tetragonal Ga$_2$AlAs$_3$ in I$\bar{4}$m2 / PET-MAD-S 1.6 (machine-learned potential) / conventional cell volume (12 atoms): 274.3 Å³ / volume per atom: 22.86 Å³
rhombohedral Li$_2$NiAl$_3$ in R$\bar{3}$m / PBE / conventional cell volume (hexagonal axes, 18 atoms): 281.9 Å³
tetragonal ScFeC$_2$ in P4/nmm / r²SCAN / cell volume V: 82.80 Å³ / number of atoms in the cell: 8
MgHfSb in Fmmm / r²SCAN / volume of the unit cell (Z = 8): 551.3 Å³
tetragonal KCuS in I4/mmm / r²SCAN+rVV10 / unit cell volume (24 atoms): 701.5 Å³ / volume per atom: 29.23 Å³
L21 Co$_2$TiAl / MS2 / unit cell volume: 197.1 Å³ / number of formula units Z: 4 / volume per atom: 12.32 Å³
rhombohedral Sr$_4$N$_2$BrI in R$\bar{3}$m / PBEsol / conventional cell volume (hexagonal axes): 597.5 Å³ / number of formula units Z: 3
tetragonal BaInAl in I4/mmm / HSE06 / unit cell volume (Z = 4): 381.6 Å³
tetragonal Sn$_2$SSe in I4$_1$/amd / BEEF-vdW / cell volume: 436.9 Å³ / number of atoms in the cell: 16
orthorhombic Ni$_3$Ag$_3$Sn$_2$ in Pmm2 / SevenNet-0 (machine-learned potential) / conventional cell volume (Z = 1): 129.0 Å³
hexagonal molybdenum(IV) telluride (MoTe$_2$) in P$\bar{6}$2c / vdW-DF-cx / unit cell volume: 1095 Å³ / number of formula units Z: 14
orthorhombic Ac$_2$Hg$_5$ in Ibam / r²SCAN / unit cell volume: 805.3 Å³ / number of atoms in the cell: 28
Tl3NbS2Se2 in Fmm2 / PBE / volume of the unit cell: 999.0 Å³ / number of atoms in the cell: 32
orthorhombic GaAl$_2$BN$_4$ in Pmm2 / PBE / unit cell volume (Z = 1): 77.14 Å³
hexagonal tin(IV) oxide (SnO$_2$) in P6$_3$/mmc / PBE / unit cell volume: 357.0 Å³ / number of atoms in the cell: 12 / volume per atom: 29.75 Å³
tetragonal BaPtSi$_3$ in I4mm / HISS+SOC / volume of the unit cell: 192.2 Å³ / number of formula units Z: 2 / volume per atom: 19.22 Å³